Calculated properties

| compound | space group | method | remark | result |
|---|---|---|---|---|
| Fe2PtNiN (iron platinum nickel nitride) | P4/mmm | MACE-MPA-0 (machine-learned potential) | - | cell volume V 55.86 Å³; number of atoms in the cell 5; volume per atom 11.17 Å³ |
| K2PdCl4 (potassium palladium chloride) | P4/mmm | PBEsol | - | cell volume V (7 atoms) 199.7 Å³ |
| W2MoN3 (tungsten molybdenum nitride) | Immm | PBE | - | cell volume V 123.3 Å³; number of atoms in the cell 12 |
| BaCaTi2O6 | R3m | rigid-ion Morse (force field) | doubtful | cell volume V (hexagonal axes) 364.7 Å³; number of formula units Z 3 |
| CaYCuCl6 | C2 | r2SCAN+rVV10 | - | cell volume V 479.5 Å³; number of formula units Z 2; volume per atom 26.64 Å³ |
| Mg2ZrSnO6 | R3 | MACE-MPA-0 (machine-learned potential) | - | cell volume V (hexagonal axes) 354.1 Å³; number of formula units Z 3 |
| WMoSeTe3 | P3m1 | rev-vdW-DF2 | - | cell volume V 144.7 Å³; number of formula units Z 1 |
| LiReAl intermetallic | P4/nmm | r2SCAN+rVV10 | - | cell volume V 90.60 Å³; number of atoms in the cell 6 |
| YbTe | Fm-3m | revPBE | - | cell volume V 260.1 Å³; number of formula units Z 4 |
| Li3Nb4O12 (lithium niobium oxide) | P1 | r2SCAN | - | cell volume V (19 atoms) 215.3 Å³ |
| SnGeSi6 | R3 | PET-OMat-S (machine-learned potential) | - | cell volume V (hexagonal axes) 488.0 Å³; number of atoms in the cell 24; volume per atom 20.34 Å³ |
| GaAl4As4Sb | R3m | PBE | - | cell volume V (hexagonal axes) 746.3 Å³; number of formula units Z 3; volume per atom 24.88 Å³ |
| Sn2GeTe3 | P-3m1 | optB88-vdW | - | cell volume V (6 atoms) 194.9 Å³ |
| TaNbCN | P3m1 | LDA | - | cell volume V (Z = 1) 43.57 Å³; volume per atom 10.89 Å³ |
| Ag2CuAl intermetallic | C2/m | MACE-MPA-0 (machine-learned potential) | - | cell volume V (8 atoms) 124.6 Å³ |
| BaSr3Al8 | P4mm | r2SCAN | - | cell volume V 325.1 Å³; number of formula units Z 1 |
| PdAg3 intermetallic | P63/mmc | EAM (force field) | - | cell volume V 131.6 Å³; number of atoms in the cell 8; volume per atom 16.46 Å³ |
| IrSiSe | P21/c | r2SCAN | - | cell volume V 208.2 Å³; number of atoms in the cell 12; volume per atom 17.35 Å³ |
| B2 CsBr | - | AM05 | - | cell volume V (Z = 1) 80.06 Å³ |
| Au3GaAl2 intermetallic | P21/m | r2SCAN | - | cell volume V (12 atoms) 206.6 Å³; volume per atom 17.22 Å³ |
| RhNi2Zn3 intermetallic | P4/mmm | HSE06 | - | cell volume V 74.20 Å³; number of atoms in the cell 6; volume per atom 12.37 Å³ |
| MgHf3C (magnesium hafnium carbide) | Pm-3m | TM | - | cell volume V 90.83 Å³; number of formula units Z 1 |
| Ga2AlP3 (gallium aluminum phosphide) | P3m1 | PET-OMat-S (machine-learned potential) | - | cell volume V 125.2 Å³; number of formula units Z 1; volume per atom 20.87 Å³ |
| RuCu | C2/m | r2SCAN | - | cell volume V 1205 Å³; number of formula units Z 48 |